DFT-r2SCAN gives Ca2OsH6 in Fm-3m, No. 225 an energy to give off H2 of 2.12 eV per molecule and a mass that the first step gives off as H2 of 2.19 %.